* Ba2HfTiO6 in P4mm, electrons: HSE06 + SOC (PF/τ)_max (600 K, abs(S) ≥ 100 μV/K) 20 ×10¹⁰ W/(m K² s)
* Bi substituting for Si at the interface between GaP and the Si(001) substrate, 1.69×10¹⁴ per cm²: r2SCAN meta-GGA ΔE_seg (bulk Si → interface) 0.05 eV
* Ca2AlF8 in C2/m: r2SCAN meta-GGA average volume per atom 13 A^3/atom
* Ni(H2PO2)2·6H2O in C2/c: r2SCAN+rVV10 shifted to the HSE06 gap lowest photon energy with direct absorption coefficient α_dir ≥ 1 μm⁻¹ 7.72 eV, calculated absorption onset relative to the band gap 1.44 eV, lowest photon energy with direct absorption coefficient α_dir ≥ 10 μm⁻¹ 8.69 eV, linear absorption coefficient (direct transitions, 589 nm) 0.00 per μm, ideal solar cell efficiency η (thickness L = 0.5 μm, direct absorption) 0.0 %